DFT results

RbAg3TeSe in C2/m
functional: r²SCAN+rVV10
crystallographic density D_x: 6.56 g/cc
decomposition energy (negative if stable): -14 meV per atom
cohesive energy: 3.08 eV per atom

(001) SrAg₂S₂ surface in I4₁/amd
functional: r²SCAN+rVV10
CBM depth below vacuum (semi-local functional): 2.48 eV
semilocal ionisation potential IP = E_vac − E_V: 4.86 eV